mercury telluride (P4$_2$/mnm) by LDA -> formation enthalpy -0.1 eV/atom; vs lab value: HgTe (F-43m): formation enthalpy -7.6 kcal/mol (298 K)
CdPd3S4 (P42/m) by r2SCAN+rVV10 -> formation enthalpy -0.5 eV/atom
Rb$_3$Y$_3$PuO$_8$ (R-3m) by r2SCAN+U -> formation enthalpy -3.1 eV/atom
Li$_2$YLuS$_4$ (I-4m2) by PET-MAD-S 1.6+D3(BJ) (machine-learned potential) -> formation enthalpy -2.2 eV/atom
BaNi4Sb12 (Im-3) by r²SCAN -> formation enthalpy -0.2 eV/atom
IrAl$_5$ (I4/mcm) by GGA-PBEsol -> formation enthalpy -0.4 eV/atom
Ti$_2$Pt$_3$S$_5$Se$_5$ (P3m1) by HSE06+D3(BJ) (remark: doubtful: it includes the strain energy of another functional's geometry) -> formation enthalpy -0.8 eV/atom
SrPdIn (Pnma) by SevenNet-l3i5 (machine-learned potential) -> formation enthalpy -0.7 eV/atom
RhAl$_2$ (I4/mmm) by r²SCAN -> formation enthalpy -0.8 eV/atom
SrPb2US6 (R3) by r2SCAN+rVV10 -> formation enthalpy -1.2 eV/atom
In$_2$GeSb$_2$Te$_7$ (P-3m1) by rVV10 -> formation enthalpy -0.2 eV/atom
Ni$_5$Cu$_2$SiB$_2$ (P4/mbm) by r²SCAN -> formation enthalpy -0.2 eV/atom
Mg$_2$V$_3$O$_8$ (P6$_3$mc) by HSE06 -> formation enthalpy -2.7 eV/atom
LiInGe$_2$ (P6$_3$/mmc) by r²SCAN -> formation enthalpy -0.1 eV/atom
Sc2O2Se (P-3m1) by GAM -> formation enthalpy -2.4 eV/atom
SnMo$_2$O$_5$ (C2/c) by r2SCAN+rVV10 -> formation enthalpy -1.8 eV/atom
K$_2$SnH$_6$ (Fm-3m) by LDA -> formation enthalpy -0.1 eV/atom
Cs$_2$K$_2$HfS$_4$ (C222) by GGA-PBEsol -> formation enthalpy -1.3 eV/atom
half-Heusler HfCoBi by r²SCAN -> formation enthalpy -0.3 eV/atom
BaMg$_2$As$_2$O$_8$ (R-3) by GGA-PBEsol -> formation enthalpy -2.1 eV/atom
Pt$_2$Se$_3$ (Cmcm) by MACE-MPA-0 (machine-learned potential) (remark: doubtful: it includes the strain energy of another functional's geometry) -> formation enthalpy -0.2 eV/atom
Zr4CrZn3 (P4/mmm) by r²SCAN -> formation enthalpy -0.2 eV/atom
rhombohedral LaAlO3 (R-3c) by r²SCAN -> formation enthalpy -3.6 eV/atom; vs lab value: formation enthalpy -3588 kJ/mol for La2Al2O6 (298 K)
C$_{10}$H$_6$N$_8$ (P2$_1$/c) by r2SCAN+rVV10 -> formation enthalpy 0.2 eV/atom